When BaBeUS$_4$ (P2$_1$/m, No. 11) is calculated with r2SCAN, the magnitude of the spin contribution to the uranium magnetic moment in the presence of SOC is 1.82 μ_B and the net μ$_{spin}$ (SOC) is 1.89 μB per formula unit.
When MgMo$_2$O$_4$ (Cm, No. 8) is calculated with r2SCAN+U, the modulus of rigidity is 55.9 GPa, the elastic modulus (E) is 148 GPa, the Poisson's coefficient ν is 0.32, the density is 5.70 g cm⁻³, the modulus of hydrostatic compression is 119 GPa and the A$_U$ is 1.0.
When Ti$_2$PtCuIn$_2$ (P$\bar{6}$m2, No. 187) is calculated with PBEsol, the elastic stiffness c33 is 217.7 GPa, the elastic stiffness c44 is 40.72 GPa, the direction-averaged Drude plasma frequency is 4.178 eV, the bare in-plane plasma frequency ω$_p$,ab is 2.608 eV, the Drude plasma frequency for light polarized along c is 6.226 eV and the direction-averaged ρλ is 10.65 10⁻¹⁶ Ω m².
We ran r2SCAN on La8CoGa3 (P63mc) and found that its 5d-projected local density of states at the Fermi level per eV per lanthanum atom is 0.37, its 4f-projected local density of states at the Fermi level per eV per lanthanum atom is 0.057, its 3d-projected local density of states at the Fermi level per eV per cobalt atom is 0.29, its 4s-projected local density of states at the Fermi level per eV per gallium atom is 0.011 and its 4p-projected local density of states at the Fermi level per eV per gallium atom is 0.20.
When conduction-band electrons in AgInSe$_2$ (Pna2$_1$, No. 33) is calculated with r2SCAN+SOC (remark: The undoped crystal's own electrons and holes change the coefficient by 10 μV/K or more up to 10¹⁸ per cm³ at 900 K, and the second set's often at heavier doping and lower temperature too. Those values hang on the gap, and on giving electrons and holes the same relaxation time. r2SCAN usually makes a gap too narrow. HSE06 gives these bands a gap of 0.99 eV), the Seebeck coefficient S at room temperature and doping concentration 1e+18 cm⁻³ is -173 μV K⁻¹ and the Seebeck coefficient S at room temperature and doping concentration 1e+19 cm⁻³ is -57 μV K⁻¹.
When CsCuFe2Cl8 (C2/m) is calculated with HSE06, the calculated direct band gap is 1.65 eV.
We ran r2SCAN on Sc$_3$Pd$_2$PtGa$_3$ (P$\bar{6}$2m, No. 189) and found that its worst-axis ρ$_{0λ}$ is 18.5 ×10⁻¹⁶ Ω m².
When Dy$_6$ReO$_{12}$ (P2$_1$/c, No. 14) is calculated with PBEsol, the density is 8.84 g cm⁻³ and the energy relative to the most stable decomposition products is 29 meV atom⁻¹.
We ran r2SCAN+rVV10 on Cs$_2$ZnGeTe$_4$ (I$\bar{4}$2m, No. 121) and found that its density-of-states mass of conduction electrons is 0.43 m₀, its effective density of states in the conduction band at room temperature is 7.1e+18 cm^-3, its energy offset of the second conduction band from the first is 1.93 eV, its valence-band hole effective mass is 0.79 m₀, its hole density-of-states effective mass is 1.5 m₀ and its N$_V$ (300 K) is 4.7e+19 cm^-3.
We ran r2SCAN+rVV10 on Ag$_3$ReBr$_8$ (C222, No. 21) and found that its magnitude of the spin contribution to the rhenium magnetic moment in the presence of SOC is 1.74 μ_B.
We ran r2SCAN on tetragonal Ruddlesden-Popper Sr$_3$Hf$_2$O$_7$ (I4/mmm, No. 139) and found that its ab-plane effective electron mass is 0.36 m₀ and its electron effective mass along c is 27 m₀.
We ran r2SCAN on Ta$_{13}$Sn$_3$ (Amm2, No. 38) and found that its ħω_p is 3.09 eV, its square root of the mean-square Fermi velocity is 3.12 ×10⁵ m/s, its figure of merit ρ$_{0λ}$ is 17.7 ×10⁻¹⁶ Ω m², its lowest free-carrier plasma energy is 2.91 eV, its maximum plasma energy ħω_p is 3.25 eV and its ρ$_{0λ}$ along the best axis is 16.6 ×10⁻¹⁶ Ω m².
When SrHgSn (P6$_3$/mmc, No. 194) (gap: HSE06, wavelength: 207, period: 100, width: 30, height: 150) is calculated with r2SCAN+rVV10, with independent particles, the real part of the film's complex refractive index at 207 nm is 1.22 and the 207 nm k value of the film is 1.92.
We ran HSE06 on MgMnP$_4$O$_{12}$ (C2/c, No. 15) and found that its calculated direct band gap is 5.84 eV.
We ran r2SCAN+rVV10 on C$_6$H$_{18}$F$_4$GeP$_2$ (P2$_1$/c, No. 14) and found that its Ge 4s orbital occupancy per atom is 0.8, its centre of gravity of the occupied Ge 4s states with respect to the top of the valence band is -7.25 eV, its Ge 4p orbital occupancy per atom is 1.2, its centre of gravity of the occupied Ge 4p states with respect to the top of the valence band is -3.82 eV, its C 2p orbital occupancy per atom is 3.5 and its centre of gravity of the occupied C 2p states with respect to the top of the valence band is -3.94 eV.
We ran r2SCAN on MgRuBi (P4/nmm, No. 129) and found that its hyperbolic bandwidth is 0.00 eV and its ⟨ε$_2$^inter⟩ (800–2500 nm) is 10.